r²SCAN+U+rVV10 gives W2Tc2O13 (#5) an average volume per atom of 14.6 Å^3/atom.

r²SCAN+D4 predicts that β-SiC has a bulk elastic modulus of 230 GPa. In the lab, it shows a bulk modulus of 225 GPa (cubic).

r2SCAN predicts that Tl2SrPb2Se4 (#12) (remark: doubtful) has a harmonic mean of the directional hole effective masses of 0.604 m₀.

r2SCAN predicts that Ta5Nb4Mo (#123) has an imaginary part of the interband dielectric function at 3 eV of 19 and an imaginary part of the interband dielectric function at 5 eV of 21.

r2SCAN predicts that ordered Sr0.5Ca0.5O (#123) (at a temperature of 300 K) has a frequency at 50% cumulative lattice thermal conductivity of 77 cm-1 and a frequency at 90% cumulative lattice thermal conductivity of 223 cm-1.

HSE06 + spin-orbit coupling gives electrons in LaP7 (P21/c) a Seebeck coefficient α for a doping density of 1e+18/cm³ at 300 K of -544 uV/K, a Seebeck coefficient α for a doping density of 1e+19/cm³ at 300 K of -346 uV/K, a Seebeck coefficient α for a doping density of 1e+20/cm³ at 300 K of -155 uV/K and a Seebeck coefficient α for a doping density of 1e+21/cm³ at 300 K of -41 uV/K.

r2SCAN predicts that BaCa5Mg6 (#65) has a N_5d(EF) of Ba in states/(eV·Ba atom) of 1.45 and a N_3d(EF) of Ca in states/(eV·Ca atom) of 0.81.

HSE06 + spin-orbit coupling predicts that electrons in Ba3Sc2O5S (P4/mmm) has a Seebeck coefficient α for a doping density of 1e+18/cm³ at 300 K of -437 uV/K, a Seebeck coefficient α for a doping density of 1e+19/cm³ at 300 K of -244 uV/K, a Seebeck coefficient α for a doping density of 1e+20/cm³ at 300 K of -94 uV/K and a Seebeck coefficient α for a doping density of 1e+21/cm³ at 300 K of -32 uV/K.